At the r2SCANh level, chalcopyrite copper aluminum disulfide shows a volume of the unit cell (Z = 4) of 294.4 Å³ and a volume per atom of 18.40 Å³.
According to r2SCAN, NpTl₃O₆ (space group Fm-3m) has a cell volume V of 631.6 Å³ and a number of formula units Z of 4.
At the PBEsol level, LuMnC2 (space group P63/mmc) shows a unit cell volume of 86.16 Å³ and a number of atoms in the cell of 8.
At the SevenNet-0 (machine-learned potential) level, ZnY₂Si (space group P4/mmm) shows a cell volume V (Z = 1) of 87.77 Å³ and a volume per atom of 21.94 Å³.
At the PET-OMAD-S (machine-learned potential) level, In₂Sb₂SeTe₅ (space group Cm) shows a unit cell volume of 592.3 Å³ and a number of formula units Z of 2.
At the r2SCAN level, KAg2ZrF8 (space group P-1) shows a unit cell volume of 187.9 Å³ and a number of formula units Z of 1.
According to PBEsol, Sc4SbTeS3 (space group Cm) has a conventional cell volume of 394.8 Å³, a number of formula units Z of 2 and a volume per atom of 21.93 Å³.
At the SCAN level, Rh₃Ti₂Y (space group P4/mmm) shows a cell volume (6 atoms) of 97.56 Å³ and a volume per atom of 16.26 Å³.
At the PBEsol level, Ta₂Si (ditantalum silicide) (space group I4/mcm) shows a conventional cell volume (Z = 4) of 189.8 Å³.
At the r2SCAN+rVV10 level, Zr₂I₃Br (space group P2₁/m) shows a cell volume V (12 atoms) of 367.1 Å³ and a volume per atom of 30.59 Å³.
According to PET-OMAD-S (machine-learned potential), Al₃N₂P (space group P3m1) has a unit cell volume of 79.46 Å³ and a number of atoms in the cell of 6.
At the r2SCAN level, Sn₂Ge₈Se₅STe₄ (space group Amm2) shows a cell volume V of 1025 Å³ and a number of formula units Z of 2.
According to r2SCAN, NiNbTa (space group Fmmm) has a volume of the unit cell of 372.5 Å³, a number of formula units Z of 8 and a volume per atom of 15.52 Å³.
According to PET-MAD-S 1.6+D3(BJ) (machine-learned potential), SnRaF₆ (space group R-3) has a unit-cell volume (hexagonal axes, Z = 3) of 364.4 Å³ and a volume per atom of 15.18 Å³.
At the r2SCAN+rVV10 level, Ta₄NiTe₄ (space group Ibam) shows a unit cell volume of 930.6 Å³ and a number of formula units Z of 4.
At the r2SCAN+rVV10 level, InCu₂Te₃ (space group Imm2) shows a unit cell volume (Z = 2) of 333.8 Å³.
At the r2SCAN level, Hf3TaBe4Ge4 (space group P-3m1) shows a volume of the unit cell (Z = 1) of 171.7 Å³.
According to PBE, chalcopyrite ZnSiP2 (space group I-42d) has a volume of the conventional unit cell (16 atoms) of 310.3 Å³ and a volume per atom of 19.39 Å³.
At the HSE06 level, KSbB₂O₆ (space group Cc) shows a unit cell volume (Z = 4) of 500.8 Å³.
According to rVV10, C₁₈H₁₂Br₄ (space group P-1) has a unit cell volume of 424.8 Å³, a number of atoms in the cell of 34 and a volume per atom of 12.49 Å³.
At the PBEsol level, CaSr (space group P4/mmm) (remark: doubtful) shows a unit cell volume (2 atoms) of 92.17 Å³.
At the PBEsol level, VTaHg₂S₄ (space group R3m) shows a unit cell volume (hexagonal axes, Z = 3) of 472.6 Å³.
At the r2SCAN level, Ca₂SnO₄ (calcium orthostannate) (space group Pbca) shows a cell volume V of 378.8 Å³ and a number of atoms in the cell of 28.
According to r2SCAN, RuLiAs (space group P4/nmm) has a unit cell volume (Z = 2) of 98.40 Å³.